Calculated properties

Ga1 Ir1 Zr1 (#189) / r²SCAN / magnitude of e²qQ/h at the Ga site: 13.6 MHz / position of the highest-frequency peak in the gallium NQR spectrum: 6.82 MHz
Br6 In3 K2 Rb1 (#12) / r2SCAN+rVV10 / magnitude of e²qQ/h at the K site: 0.569 MHz / position of the highest-frequency peak in the potassium NQR spectrum: 0.286 MHz
Co1 Hf1 Mg30 O32 (#123) / r2SCAN+U / magnitude of e²qQ/h at the Hf site: 362 MHz / position of the highest-frequency peak in the hafnium NQR spectrum: 72.8 MHz
K1 Li1 O4 Pu2 (#63) / r2SCAN+U / magnitude of e²qQ/h at the Li site: 0.089 MHz / position of the highest-frequency peak in the lithium NQR spectrum: 0.049 MHz
KI2Br6 (C2/c) / r2SCAN+rVV10 / magnitude of e²qQ/h at the I site: 2042 MHz / position of the highest-frequency peak in the iodine NQR spectrum: 542 MHz
Ir2 Ni1 Pd1 (#166) / r²SCAN / magnitude of e²qQ/h at the Pd site: 34.0 MHz / position of the highest-frequency peak in the palladium NQR spectrum: 10.2 MHz
Eu1 La1 Pt2 (#38) / r²SCAN / magnitude of e²qQ/h at the Eu site: 25.8 MHz / position of the highest-frequency peak in the europium NQR spectrum: 7.13 MHz
CaCu2GaF8 (C2/m) / r2SCAN+U / magnitude of e²qQ/h at the Cu site: 48.5 MHz / position of the highest-frequency peak in the copper NQR spectrum: 25.4 MHz / zz component of the Ga electric-field-gradient tensor in its principal axis system: 1.41 ×10²¹ V/m² / ηQ(Ga): 0.20 / magnitude of e²qQ/h at the Ga site: 5.83 MHz / position of the highest-frequency peak in the gallium NQR spectrum: 2.93 MHz
Co1 P2 Ta1 (#62) / r²SCAN / magnitude of e²qQ/h at the Co site: 17.2 MHz / position of the highest-frequency peak in the cobalt NQR spectrum: 3.68 MHz
Cu1 Rb1 S4 (#19) / r²SCAN / magnitude of e²qQ/h at the Cu site: 14.9 MHz / position of the highest-frequency peak in the copper NQR spectrum: 7.75 MHz
Bi1 Cr1 O6 Te1 (#163) / r2SCAN+U / magnitude of e²qQ/h at the O site: 6.12 MHz / position of the highest-frequency peak in the oxygen NQR spectrum: 1.66 MHz
NaBa4Ge3S10Cl (P63) / r2SCAN+rVV10 / magnitude of e²qQ/h at the Ge site: 36.9 MHz / position of the highest-frequency peak in the germanium NQR spectrum: 5.89 MHz / zz component of the Cl electric-field-gradient tensor in its principal axis system: 2.20 ×10²¹ V/m² / ηQ(Cl): 0.00 / magnitude of e²qQ/h at the Cl site: 4.34 MHz / position of the highest-frequency peak in the chlorine NQR spectrum: 2.17 MHz
Sn1 Zn2 Zr2 (#65) / r²SCAN / magnitude of e²qQ/h at the Zn site: 10.4 MHz / position of the highest-frequency peak in the zinc NQR spectrum: 3.08 MHz / zz component of the Sn electric-field-gradient tensor in its principal axis system: 12.5 ×10²¹ V/m² / ηQ(Sn): 1
Al1 Ga1 Hg1 S2 Se2 (#5) / r2SCAN+rVV10 / magnitude of e²qQ/h at the S site: 13.8 MHz / position of the highest-frequency peak in the sulfur NQR spectrum: 7.23 MHz
Rb2AuGaH6 (Cm) / r²SCAN / magnitude of e²qQ/h at the Ga site: 5.73 MHz / position of the highest-frequency peak in the gallium NQR spectrum: 3.09 MHz
Co2 Hf2 Ni1 (#71) / r²SCAN / magnitude of e²qQ/h at the Co site: 10.8 MHz / position of the highest-frequency peak in the cobalt NQR spectrum: 2.28 MHz / zz component of the Ni electric-field-gradient tensor in its principal axis system: 2.08 ×10²¹ V/m² / ηQ(Ni): 0.13 / magnitude of e²qQ/h at the Ni site: 8.13 MHz / position of the highest-frequency peak in the nickel NQR spectrum: 4.08 MHz
AgBiSCl2 (Cmcm) / r²SCAN / magnitude of e²qQ/h at the Cl site: 11.4 MHz / position of the highest-frequency peak in the chlorine NQR spectrum: 5.78 MHz
Ca1 O6 P1 V1 (#14) / r²SCAN / magnitude of e²qQ/h at the V site: 8.90 MHz / position of the highest-frequency peak in the vanadium NQR spectrum: 1.83 MHz / zz component of the P electric-field-gradient tensor in its principal axis system: 2.38 ×10²¹ V/m² / ηQ(P): 0.99
Cr1 Mn2 Ni1 (#123) / r²SCAN / magnitude of e²qQ/h at the Mn site: 5.06 MHz / position of the highest-frequency peak in the manganese NQR spectrum: 1.52 MHz / zz component of the Ni electric-field-gradient tensor in its principal axis system: 2.13 ×10²¹ V/m² / ηQ(Ni): 0.00 / magnitude of e²qQ/h at the Ni site: 8.34 MHz / position of the highest-frequency peak in the nickel NQR spectrum: 4.17 MHz
As1 N1 Ru1 Th1 (#129) / r²SCAN / magnitude of e²qQ/h at the Ru site: 48.7 MHz / position of the highest-frequency peak in the ruthenium NQR spectrum: 14.6 MHz / zz component of the As electric-field-gradient tensor in its principal axis system: -4.92 ×10²¹ V/m² / ηQ(As): 0.00 / magnitude of e²qQ/h at the As site: 37.0 MHz / position of the highest-frequency peak in the arsenic NQR spectrum: 18.5 MHz
Ca1 Ga2 Ge1 (#62) / r²SCAN / magnitude of e²qQ/h at the Ge site: 23.0 MHz / position of the highest-frequency peak in the germanium NQR spectrum: 3.73 MHz
EuPd2Si2 (I4/mmm) / r²SCAN / magnitude of e²qQ/h at the Pd site: 17.8 MHz / position of the highest-frequency peak in the palladium NQR spectrum: 5.34 MHz / zz component of the Si electric-field-gradient tensor in its principal axis system: 1.46 ×10²¹ V/m² / ηQ(Si): 0.04
Br3 K1 Mn1 (#62) / r2SCAN+U+rVV10 / magnitude of e²qQ/h at the Mn site: 16.8 MHz / position of the highest-frequency peak in the manganese NQR spectrum: 4.68 MHz
Co10 La1 Sc1 (#47) / r²SCAN / magnitude of e²qQ/h at the Sc site: 24.1 MHz / position of the highest-frequency peak in the scandium NQR spectrum: 5.13 MHz
C24H42Br2N2S2Si2 (#2) / r2SCAN+rVV10 / magnitude of e²qQ/h at the Br site: 571 MHz / position of the highest-frequency peak in the bromine NQR spectrum: 286 MHz
I4 K2 Pd1 (#139) / r2SCAN+rVV10 / magnitude of e²qQ/h at the I site: 871 MHz / position of the highest-frequency peak in the iodine NQR spectrum: 261 MHz
Al3 Ba5 Ga2 Pb1 (#187) / r²SCAN / magnitude of e²qQ/h at the Al site: 3.97 MHz / position of the highest-frequency peak in the aluminum NQR spectrum: 1.12 MHz / zz component of the Pb electric-field-gradient tensor in its principal axis system: 4.82 ×10²¹ V/m² / ηQ(Pb): 0.00
B4 Mg1 Mo1 (#71) / r²SCAN / magnitude of e²qQ/h at the Mo site: 2.12 MHz / position of the highest-frequency peak in the molybdenum NQR spectrum: 0.561 MHz / zz component of the B electric-field-gradient tensor in its principal axis system: 0.92 ×10²¹ V/m² / ηQ(B): 0.94 / magnitude of e²qQ/h at the B site: 0.898 MHz / position of the highest-frequency peak in the boron NQR spectrum: 0.511 MHz
Mo1 O6 Sr2 Ti1 (#14) / r2SCAN+U / magnitude of e²qQ/h at the Ti site: 18.8 MHz / position of the highest-frequency peak in the titanium NQR spectrum: 3.99 MHz / zz component of the Mo electric-field-gradient tensor in its principal axis system: -10.3 ×10²¹ V/m² / ηQ(Mo): 0.08 / magnitude of e²qQ/h at the Mo site: 5.47 MHz / position of the highest-frequency peak in the molybdenum NQR spectrum: 1.64 MHz
Eu1 Li3 Mn1 N3 (#148) / r²SCAN / magnitude of e²qQ/h at the Eu site: 200 MHz / position of the highest-frequency peak in the europium NQR spectrum: 59.9 MHz / zz component of the Mn electric-field-gradient tensor in its principal axis system: 2.44 ×10²¹ V/m² / ηQ(Mn): 0.00 / magnitude of e²qQ/h at the Mn site: 19.4 MHz / position of the highest-frequency peak in the manganese NQR spectrum: 5.83 MHz
Ba4InP4 (P42/nmc) / r2SCAN+rVV10 / magnitude of e²qQ/h at the In site: 20.3 MHz / position of the highest-frequency peak in the indium NQR spectrum: 3.38 MHz / zz component of the P electric-field-gradient tensor in its principal axis system: 4.92 ×10²¹ V/m² / ηQ(P): 0.23
Am1 B2 Hf1 O6 (#167) / r²SCAN / magnitude of e²qQ/h at the B site: 2.66 MHz / position of the highest-frequency peak in the boron NQR spectrum: 1.33 MHz / zz component of the O electric-field-gradient tensor in its principal axis system: -5.44 ×10²¹ V/m² / ηQ(O): 0.99 / magnitude of e²qQ/h at the O site: 3.37 MHz / position of the highest-frequency peak in the oxygen NQR spectrum: 0.893 MHz